Computed values

Calculations on trigonal Mo3TiC2Sn2 (P3m1, #156) with TM yield a mean atomic volume of 14.6 Å^3/atom.
Calculations on Ti2Se3S (P-3m1) with r²SCAN+rVV10 yield a mean atomic volume of 21.4 Å^3/atom.
With r2SCAN meta-GGA, we obtain for monoclinic ordered Sr0.75Ca0.25Ag2 (C2, #5) a mean atomic volume of 24.9 Å^3/atom.
With r2SCAN meta-GGA, we obtain for monoclinic Ni2Pd3 (C2/c, #15) a mean atomic volume of 13.5 Å^3/atom.
Calculations on rhombohedral Y4Ti3O12 (R-3, #148) with DFT (PBEsol) yield a mean atomic volume of 11.1 Å^3/atom.
With HSE06 hybrid DFT, we obtain for monoclinic ordered Pd3Se0.5S0.5 (C2/m, #12) (2/2 superlattice) a mean atomic volume of 16.1 Å^3/atom.
With r²SCAN+rVV10, we obtain for triclinic C16H17BrClNO2 (P-1, #2) a mean atomic volume of 10.0 Å^3/atom.
With HSE06 hybrid DFT, we obtain for tetragonal Mn2SiO6 (P42/mnm, #136) a mean atomic volume of 8.6 Å^3/atom.